Simulation summary

Calculations on C₇H₇ClCoN₂O₄ (C2/c) with r²SCAN+rVV10 yield an elastic tensor component C44 of 1.1 GPa, an elastic tensor component C55 of 17.7 GPa, an elastic tensor component C66 of 1.8 GPa, an elastic tensor component C15 of -14.7 GPa, an elastic tensor component C25 of -2.3 GPa and an elastic tensor component C35 of -5.2 GPa.